First-principles data

Crystal  Symmetry  System  Method  Remark  Result  experiment
tetragonal CuLaSi  I41md, no. 109  -  r²SCAN  -  formation energy relative to the convex hull 22 meV atom⁻¹; atomisation energy per atom 4.81 eV/atom; N(E_F) 0.67 per eV per atom; γ_band 4.77 mJ/(mol K²); density ρ 5.97 g/cm³  -
orthorhombic In3Te  Imma, no. 74  -  r2SCAN+rVV10  -  formation energy relative to the convex hull 54 meV atom⁻¹; atomisation energy per atom 2.78 eV/atom; N(E_F) 0.36 per eV per atom; γ_band 3.40 mJ/(mol K²); density ρ 6.90 g/cm³; formation energy E_f calculated with spin–orbit coupling (SOC) -0.163 eV/atom  -
rhombohedral Ga2CoFe4  R-3m, no. 166  -  r2SCAN, quasi-harmonic to first order, at constant pressure, with the electrons' part, if any  -  C_P (r²SCAN, T = 300 K) 169.4 J/(mol K)  -
rhombohedral Ga5Co11Mn4  R-3m, no. 166  -  r²SCAN  -  formation energy relative to the convex hull 0.0 meV atom⁻¹; atomisation energy per atom 4.17 eV/atom; N(E_F) 0.44 per eV per atom; γ_band 20.6 mJ/(mol K²); density ρ 8.73 g/cm³  -
trigonal Y2LaAs3  P-3m1, no. 164  -  r2SCAN+rVV10  -  formation energy relative to the convex hull 13 meV atom⁻¹; atomisation energy per atom 5.50 eV/atom; N(E_F) 0.07 per eV per atom; γ_band 1.02 mJ/(mol K²); density ρ 5.75 g/cm³  -
Tl-2212 (Cu2CaBa2Tl2O8)  -  -  r²SCAN  -  formation energy relative to the convex hull 3 meV atom⁻¹; atomisation energy per atom 4.43 eV/atom; N(E_F) 0.09 per eV per atom; γ_band 3.3 mJ/(mol K²); density ρ 7.33 g/cm³; formation energy E_f calculated with spin–orbit coupling (SOC) -1.699 eV/atom  density 7.46 g/cm³
tetragonal BiNiPt6  P4/mmm, no. 123  -  PBEsol+DMFT  -  coefficient of the T-linear term in the electronic heat capacity 18.032 mJ/(mol K²)  -
tetragonal Ni2Pd9Se  P4/mmm, no. 123  -  PBEsol+DMFT  -  coefficient of the T-linear term in the electronic heat capacity 45.34 mJ/(mol K²)  -
orthorhombic Ni6CrW  Pmm2, no. 25  -  PBEsol+DMFT  -  coefficient of the T-linear term in the electronic heat capacity 35.088 mJ/(mol K²)  -
Rb2RhF6  P-3m1  -  r²SCAN  -  vibrational entropy S_vib at T = 50 K 41.4 J/(mol K); vibrational entropy S_vib at T = 100 K 106.2 J/(mol K); vibrational entropy S_vib at T = 200 K 208.8 J/(mol K); vibrational entropy S_vib at T = 298 K 282.6 J/(mol K); vibrational entropy S_vib at T = 600 K 427.5 J/(mol K); vibrational entropy S_vib at T = 1000 K 540.0 J/(mol K)  -
Hf3Fe8In  R3m  -  r²SCAN  -  formation energy relative to the convex hull 12 meV atom⁻¹; atomisation energy per atom 5.09 eV/atom; N(E_F) 0.63 per eV per atom; γ_band 17.9 mJ/(mol K²); density ρ 10.52 g/cm³; formation energy E_f calculated with spin–orbit coupling (SOC) -0.190 eV/atom  -
Cu10Sn3 in which Fe and Bi respectively replace 2 of 20 Cu and 2 of 6 Sn atoms  -  -  r²SCAN  it fails the test of stability  relative formation volume -9.25 %; formation enthalpy 0.1307 eV/atom; energy above competing phases 0.1466 eV/atom  -
orthorhombic InFe2Sc6  Immm, no. 71  -  r²SCAN  -  formation energy relative to the convex hull 56 meV atom⁻¹; atomisation energy per atom 4.16 eV/atom; N(E_F) 0.82 per eV per atom; γ_band 17.46 mJ/(mol K²); density ρ 4.36 g/cm³  -
Ca2NH  Fd-3m  -  r²SCAN  -  heat capacity at 50 K and constant volume 8.0 J/(mol K); heat capacity at 100 K and constant volume 29.6 J/(mol K); heat capacity at 200 K and constant volume 60.0 J/(mol K); heat capacity at 298 K and constant volume 75.6 J/(mol K); heat capacity at 600 K and constant volume 92.0 J/(mol K); heat capacity at 1000 K and constant volume 96.8 J/(mol K)  -
orthorhombic Ga8Ag3Tb3  Immm, no. 71  -  r²SCAN  -  formation energy relative to the convex hull 0.0 meV atom⁻¹; N(E_F) 0.20 per eV per atom; γ_band 6.7 mJ/(mol K²); density ρ 8.58 g/cm³  -
infinite-layer NiLaO2  -  -2.4% isotropic strain within the (001) plane  PBEsol+DMFT  -  coefficient of the T-linear term in the electronic heat capacity 16.340 mJ/(mol K²)  -
trigonal AgYS2  P-3m1, no. 164  element: Ag  r2SCAN+rVV10, harmonic, at constant volume  -  harmonic vibrational heat capacity at 298 K calculated with r2SCAN 93.6 J/(mol K)  -
Pd4AuSn  C2/m  (100) surface, 12.5 Å film  PBEsol+DMFT  -  coefficient of the T-linear term in the electronic heat capacity 4.782 mJ/(mol K²)  -
Ba4Cu2O7  P21/c  -  r2SCAN+U, quasi-harmonic to first order, at constant pressure, with the electrons' part, if any  -  C_p(300 K) from r2SCAN+U 283 J/(mol K)  -
orthorhombic MnCu3Se2S2  Cmm2, no. 35  -  r²SCAN  -  heat capacity at 50 K and constant volume 57.6 J/(mol K); heat capacity at 100 K and constant volume 118.4 J/(mol K); heat capacity at 200 K and constant volume 168.8 J/(mol K); heat capacity at 298 K and constant volume 184.0 J/(mol K); heat capacity at 600 K and constant volume 195.2 J/(mol K); heat capacity at 1000 K and constant volume 198.4 J/(mol K)  -
Fe4Pt15Cu  P4/mmm  -  r²SCAN  -  formation energy relative to the convex hull 3 meV atom⁻¹; atomisation energy per atom 5.65 eV/atom; N(E_F) 0.78 per eV per atom; γ_band 37.0 mJ/(mol K²); density ρ 18.26 g/cm³; formation energy E_f calculated with spin–orbit coupling (SOC) -0.247 eV/atom  -
Ni2Al3 with Zn on 3 of 8 Ni sites and Sb on 6 of 12 Al sites  -  -  r²SCAN  it fails the test of stability  relative formation volume -3.85 %; formation enthalpy -0.124 eV/atom; energy above competing phases 0.26 eV/atom  -
V6PdSi  Pm-3  -  PBEsol  -  minimum optical phonon frequency ω_min at the Γ point (imaginary modes negative) 119.1 cm-1; direction-averaged CLTE at 300 K 7.626 10⁻⁶/K; Grüneisen constant γ at 300 K 1.607; constant-pressure heat capacity (Cp) at 300 K 191.68 J/(mol K); S at 298.15 K 218.32 J/(mol K)  -
PdIn  -  -  r²SCAN  -  relative formation volume -15.39 %; formation enthalpy -110.50 kJ/mol; energy above competing phases 0.14 kJ/mol; elastic modulus (E) 91.400 GPa; bulk modulus 133.7 GPa; shear modulus 33.0 GPa  -